Calculated properties

Compound, Symmetry, Functional, Result
Au2CuAl, No. 225, r2SCAN meta-GGA, volume of the unit cell 241.8 Å³; number of atoms in the cell 16
LuTaO4, No. 115, DFT (PBEsol), volume of the conventional unit cell 65.04 Å³; number of formula units Z 1